Calculated properties

crystal & space group & case & theory & remark & result & experiment \\
\hline
Ni2In-type barium fluoride & - & - & DFT (r2SCAN) & - & electron density of states mass 0.98 m_e; effective density of conduction states at 300 K 2.4e+19 per cm³; distance to the next conduction band 1.62 eV; hole mass 3.4 m_e; hole density of states mass 5.1 m_e; effective density of valence states at 300 K 2.9e+20 per cm³ & - \\
AuPd$_{2}$Zr & I4/mmm & - & DFT (r2SCAN) & - & mean interband ε2 from 800 to 2500 nm 7.9 & - \\
In$_{5}$Ag & P4/mmm & In-site Mg (site 3 of 3), 1 in 20 & DFT (r2SCAN) & - & lattice constant a 3.237 Å; lattice constant c 13.77 Å; mean distance from the doped site to its 12 nearest neighbours 3.146 Å; change in volume per atom -1.151 % & - \\
BiHf & P6$_{3}$/mmc & - & DFT (r2SCAN) & - & volume 26.0 Å³ per atom & - \\
GaTi$_{4}$C$_{2}$ & Cmcm & - & DFT (r2SCAN) & metallic, and in good metals electrons carry most of the heat & electronic thermal conductivity by Wiedemann Franz at 300 K 23 W/(m K); bulk over shear modulus 1.48; longitudinal sound speed 8.07 km/s; transverse sound speed 4.81 km/s; mean sound speed 5.33 km/s; Debye temperature 674 K; minimum lattice thermal conductivity 1.8 W/(m K) & - \\
ZrNaKSe$_{3}$ & C2/c & - & r2SCAN+rVV10 & - & energy of formation -1.51 eV per atom & - \\
Bi$_{6}$HfO$_{16}$P$_{2}$ & C2 & O-site Cl, site 4c at 0.14 0.46 0.41, in the growth that favours it most & r2SCAN with HSE06 band edges & - & formation energy with Fermi level in mid gap 2.18 eV & - \\
AgBiSe$_{2}$ (silver bismuth selenide) & Fdd2 & - & r2SCAN+rVV10 & - & shear modulus 17.7 GPa; Young's modulus 47.2 GPa; Poisson ratio 0.33; density 7.93 g/cm³; hydrostatic bulk modulus 45.6 GPa; universal anisotropy index 0.40 & AgBiSe2 (P-3m1): density = 7.95 g/cm³ (300 K, X-ray density) \\
HfO$_{2}$ (hafnium oxide) & Pca2$_{1}$ & interstitial Li atom, in the growth that favours it most & r2SCAN with HSE06 band edges & further charges may be stable & formation energy with Fermi level at valence band top (charge +1) -2.78 eV; formation energy with Fermi level at valence band top (charge 0) 2.42 eV & - \\
L12 Pt3In & Pm-3m & +1.5% uniaxial strain along [111] & DFT (r2SCAN) & - & density of states within about 0.2 eV of the Fermi level 0.733 states/eV per atom; mean Fermi velocity 4.122 10⁵ m/s; energy relative to the unstrained cell 2.557 meV/atom; uniaxial stress, positive in tension 3.347 GPa & - \\
TiHfPb$_{2}$O$_{6}$ & Imm2 & at 12 GPa & hybrid DFT (HSE06) & - & calculated smallest direct gap 3.021 eV & - \\
CaFeP4O12 & C2/c & - & r2SCAN+U & - & energy above hull 0.0 meV/atom; density 2.92 g/cm³ & - \\
cesium hexachlororuthenate(IV) (Cs2RuCl6) & No. 225 & - & DFT-PBEsol & - & highest zone-centre vibration of the computed cell 326.8 cm⁻¹; largest spin moment on one atom 1.308 μB & - \\
(100)-oriented CoSi$_{3}$P$_{3}$ surface & P2$_{1}$ & P-terminated, with 2 Si beneath, from the bulk band edges & DFT (r2SCAN) & - & surface ionization energy 5.67 eV & - \\
Ca2ScVO6 & P21/c & at 300 K & DFT (r2SCAN) & - & frequency below which heat is carried (50%) 104 cm-1; frequency below which heat is carried (90%) 303 cm-1 & - \\
Ga4Al2P3As3 & P-4m2 & - & PBEsol+D3(BJ) & - & mean electron mass 0.30 electron masses & - \\
Ag$_{2}$La & P6/mmm & - & DFT (r2SCAN) & - & permittivity at 633 nm (ε1) -7.9; permittivity at 633 nm (ε2) 8.4 & - \\
AuPtHo & P$\bar{6}$2m & - & DFT (r2SCAN) & 4f moments left out & net moment 0.00 μB per atom & - \\
C$_{6}$H$_{4}$Cu$_{2}$N$_{4}$S$_{2}$ & P2$_{1}$/c & - & r2SCAN+rVV10 & - & energy above hull 268 meV/atom; cohesive energy 4.88 eV/atom; density 2.34 g/cm³ & - \\
W$_{3}$ZrFr$_{2}$O$_{12}$ & C2 & Zr-site Al & r2SCAN with HSE06 band edges & further charges may be stable & transition level above valence band (+2/-1) 1.36 eV; transition level below conduction band (+2/-1) 3.03 eV & - \\
(211)-oriented Si$_{15}$C$_{12}$N$_{4}$ surface & I$\bar{4}$3m & - & DFT (r2SCAN) & may be polar & surface energy 3.59 J/m² & - \\
Ga$_{2}$CoSe$_{4}$ & I$\bar{4}$ & - & DFT (r2SCAN) & - & elastic constant (C11) 63.9 GPa; elastic constant (C12) 31.7 GPa; elastic constant (C13) 33.5 GPa; elastic constant (C33) 69.2 GPa; elastic constant (C44) 36.5 GPa; elastic constant (C66) 37.6 GPa & - \\
orthorhombic Sb2Se3 & Pnma & (100) surface, ending in Se over Sb & r2SCAN+rVV10 & - & surface energy 0.22 J/m² & - \\
CrYTeO$_{6}$ & P$\bar{3}$1c & - & DFT (r2SCAN) & - & density 5.49 g/cm³; energy above competing phases -15 meV/atom; cohesive energy 5.34 eV/atom & - \\